Formula & Space group & Functional & Small-sphere absorption in water over the 400–700 nm range [μm²/μm³] & Small-sphere absorption in water over the 700–1350 nm range [μm²/μm³] \\
\hline
Ba3 In2 O6 Y1 & P$\bar{3}$m1 & r²SCAN & 6.3 & 1.8 \\
In1 Na2 Pd3 & R$\bar{3}$m & r²SCAN & 24 & 6.2 \\
Se2 Ti6 Zn1 & P$\bar{6}$2m & r²SCAN & 14 & 4.0 \\
NiAs-type CoSb & - & r²SCAN & 16 & 5.6 \\
Ag1 Ga1 La2 & P4/mmm & r²SCAN & 20 & 4.5 \\
Ca1 Hg1 Li1 & Cmcm & r²SCAN & 38 & 3.8 \\
Ca1 Ga2 Ge1 & Pnma & r²SCAN & 12 & 3.0 \\
Ag1 Mg1 Sr1 Zn1 & R3m & r²SCAN & 35 & 6.9 \\
Cu4 Hf3 Sn2 & P$\bar{6}$2m & r²SCAN & 13 & 4.4 \\
Dy1 Ru1 Si1 & Pnma & r²SCAN & 13 & 5.5 \\
AgHf4S8 & R-3m & r²SCAN & 5.2 & 1.8 \\
Au6 Cr1 Cu1 & P4/mmm & r²SCAN & 24 & 3.1 \\
Ag4 In5 La2 & Immm & r²SCAN & 17 & 4.3 \\
Hf2 Se1 Zr1 & Cmcm & r²SCAN & 14 & 4.3 \\
Mo3 Ti5 & Pmm2 & r²SCAN & 12 & 4.5 \\
As2 Ni2 Sr1 & P4/nmm & r²SCAN & 27 & 7.8 \\
Au1 Pd5 Zn4 & P4/mmm & r²SCAN & 24 & 4.6 \\
Au1 La1 Ni1 & P2$_{1}$/c & r²SCAN & 16 & 5.2 \\
Ag4 Mg3 Zn2 & C2/m & r²SCAN & 18 & 1.6 \\
Ag6 Au6 Sr1 & Immm & r²SCAN & 35 & 3.1 \\
cubic Laves phase YAl$_{2}$ & - & r²SCAN & 13 & 4.0 \\
Pd3Ag2Ga & Cmmm & r²SCAN & 23 & 4.8 \\
Pt7 Si2 Sn1 & I4/mmm & r²SCAN & 14 & 4.5 \\
Pu2RuAg & P4/mmm & r²SCAN & 13 & 3.8 \\